Calculated properties

Ta2Ti2S6TeSe (No. 8)
functional: PBEsol
near-Fermi-level density of states (DOS, window half-width ≈ 0.4 eV): 0.459 states/eV per atom

ScZr2Cu4Si4 (Immm)
functional: r2SCAN
avg. Bader charge (Sc): 1.53 e
avg. Bader charge (Zr): 1.56 e
avg. Bader charge (Cu): -0.39 e
avg. Bader charge (Si): -0.78 e

CuVS3 (No. 62)
functional: r2SCAN
b-axis electron effective mass: 0.73 m_e
effective electron mass in the c direction: 7.2 m_e
electron effective mass along a: 8.9 m_e

CuZn2SeO6 (No. 15)
functional: r2SCAN
slope of Eg versus pressure: 19.7 meV/GPa
calculated band gap volume deformation potential: -3.11 eV
calculated change in the smallest direct energy gap per unit volumetric strain: -2.95 eV
logarithmic volume derivative of the magnetic moment: -0.02
bulk modulus (K): 157 GPa

amorphous NiTaWP (atomic ratio Ni:Ta:W:P = 55:17:5:23)
functional: r2SCAN
remark: a learned potential made the glass
harmonic phonon specific heat at 500 K: 0.303 J/(g K)
harmonic phonon specific heat at 600 K: 0.306 J/(g K)

zinc-blende GaAs (F-43m), S on As's site next to Si on As's site
functional: r2SCAN
lowest energy found relative to the nearest-neighbour configuration for defects 5.67 Å apart in charge state 0: 0.09 eV

Bi6FeNb3O18 (No. 1)
functional: r²SCAN+U
Pugh ratio (K/G): 1.48
vl: 4.12 km s⁻¹
transverse acoustic velocity: 2.46 km s⁻¹
mean sound velocity vm: 2.72 km s⁻¹
T_Debye: 339 K
lower limit of lattice thermal conductivity: 0.88 W/m·K

Zr2MnZn3 (No. 166)
functional: r2SCAN
density of states at the Fermi level: 0.83 per eV per atom

HgGaSbTe (R3m)
functional: r²SCAN+rVV10
closest Ga–Te contact distance: 2.64 Å
closest Ga–Sb contact distance: 2.68 Å
closest Hg–Sb contact distance: 2.73 Å

Na2MnCr2Se6 (C2/m), at 300 K
functional: r2SCAN
median velocity of phonons carrying heat along the best-conducting direction: 2.0 km s⁻¹
median lifetime of phonons carrying heat along the best-conducting direction: 7.0 ps

In3AsSe3 (Cm)
functional: r²SCAN+rVV10
static εr: 13

Cu2HgSiSSe3 (Cm)
functional: r²SCAN-L
remark: doubtful: the gap is so narrow that the bands may be inverted
average electron effective mass: 0.08 m_e

Lu3Os (Pnma)
functional: r2SCAN
net magnetization: 0.0 Bohr magnetons per atom

ScZr2N2 (Immm), (001) surface, ending in N over Zr
functional: r2SCAN
E_vac − EF: 3.0 eV

Ca3Sn (No. 194)
functional: r2SCAN
zz component of the Ca electric-field-gradient tensor in its principal axis system: -0.79 ×10²¹ V/m²
EFG asymmetry parameter η at the Ca site: 0.19
size of the Ca NMR quadrupolar coupling CQ: 0.782 MHz
highest-frequency Ca NQR line: 0.167 MHz
zz component of the Sn electric-field-gradient tensor in its principal axis system: -1.92 ×10²¹ V/m²
EFG asymmetry parameter η at the Sn site: 0.00

La2Ir4PdGe3 (P-4m2)
functional: r2SCAN
number of electrons in occupied 4d states per Pd atom: 9.2
occupied Pd 4d band center relative to the Fermi level: -3.19 eV
number of electrons in occupied 4s states per Ge atom: 1.4
occupied Ge 4s band center relative to the Fermi level: -9.47 eV
number of electrons in occupied 4p states per Ge atom: 2.8
occupied Ge 4p band center relative to the Fermi level: -4.08 eV

AuSb (No. 63)
functional: vdW-DF
remark: doubtful: it relaxed to a cell whose proportions differ from the given one's by over 8%
lowest zone-center optical phonon frequency (negative if imaginary): 51.68 1/cm

La5Cu4As4O4Cl2 (No. 139)
functional: r2SCAN
interband part of Im ε(ω) at a photon energy of 3 eV: 7.8
interband part of Im ε(ω) at a photon energy of 5 eV: 4.4

Rb2Pa2NpSe6 (C2/m)
functional: r²SCAN+rVV10
density of states effective mass for electrons: 1.8 m_e
effective DOS Nc (T = 300 K): 6.2e+19 cm^-3
gap to the next-higher conduction band in the same spin channel: 0.10 eV
mh*: 13 m_e
mdh*: 11 m_e
effective density of states at the valence band edge at 300 K: 8.7e+20 cm^-3

KVPO4·H2O (No. 31)
functional: r²SCAN+U
valence-band separation Ev1 − Ev2 within the VBM spin channel: 0.03 eV

TiTa3N4 (No. 221)
functional: r2SCAN
E_f: -1.2 eV per atom

BeAs2 (No. 15)
functional: r2SCAN
band center of the strongest IR absorption: 536 1/cm
absolute infrared intensity of the most intense band: 55.4 km/mol
total IR intensity: 206 km/mol
ωLO,max: 599 1/cm

Ti2RuAl3 (No. 194)
functional: r2SCAN
partial DOS of Ti 3d states at EF per eV and Ti atom: 1.14
partial DOS of Ru 4d states at EF per eV and Ru atom: 0.74
partial DOS of Al 3p states at EF per eV and Al atom: 0.15

CaLa2Ru6P6 (No. 71)
functional: r2SCAN
unscreened free-carrier plasma energy ħω_p: 3.28 eV
minimum unscreened plasma energy over polarizations: 2.52 eV
ħω of the lowest plasmon: 18.08 eV
solar absorptance αs (opaque): 51 %
VLT (10 nm film): 31 %
spectral extent of optical hyperbolicity: 0.00 eV

CdSnAsP (001) (No. 24), terminated by a half-occupied layer of As, with Sn beneath, from the bulk band edges
functional: HSE06
surface ionization potential (IP): 5.3 eV

Cs2WCl4F2 (No. 12)
functional: r²SCAN+U+rVV10
avg. Bader charge (Cs): 0.89 e
avg. Bader charge (W): 2.38 e
avg. Bader charge (Cl): -0.67 e
avg. Bader charge (F): -0.74 e

R-3m Pt3Te4(0001) on C2/m MnPS3(001)
functional: r²SCAN+rVV10
remark: this method failed a lab check: work of separation
work of separation W_sep: 0.28 J/m²

SbI2Cl (No. 44)
functional: r²SCAN+rVV10
average electron effective mass: 0.40 m_e

Ag(BF4)2 (C2/m)
functional: r²SCAN+rVV10 and HSE06
band center of the strongest IR absorption: 1048 1/cm
absolute infrared intensity of the most intense band: 1928 km/mol
total IR intensity: 5880 km/mol
ωLO,max: 1272 1/cm

Y2CH2 (P-3m1)
functional: r²SCAN with spin–orbit coupling
remark: The undoped crystal's own electrons and holes change the coefficient by 10 μV/K or more up to 10²⁰ per cm³ at 300 K, up to 10²⁰ at 600 K and up to 10²⁰ at 900 K, and the second set's often at heavier doping and lower temperature too. Those values, of which some even have their sign reversed, hang on the overlap, and on giving electrons and holes the same relaxation time. r2SCAN can close a real gap. HSE06 gives these bands no gap
Seebeck coefficient Sa of the undoped material at 300 K: -24 uV/K
Seebeck coefficient Sa of the undoped material at 600 K: -33 uV/K
Seebeck coefficient Sa of the undoped material at 900 K: -35 uV/K
Sc (undoped, 300 K): -32 uV/K
Sc (undoped, 600 K): -49 uV/K
Sc (undoped, 900 K): -59 uV/K

In2AlN3 (No. 156), -1% uniaxial strain parallel to [0001]
functional: r2SCAN
a-axis lattice constant: 3.389 Å
c-axis length: 8.304 Å
ρ: 6.003 g/cm³
⟨dNN⟩: 2.013 Å
shortest In nearest-neighbour distance: 2.116 Å
distance from In to its farthest first-shell neighbor: 2.178 Å

La2IrB10 (No. 55)
functional: r2SCAN
reflectivity for light of wavelength 450 nm: 33 %
reflectivity for light of wavelength 550 nm: 37 %
reflectivity for light of wavelength 633 nm: 38 %
reflectivity for light of wavelength 650 nm: 38 %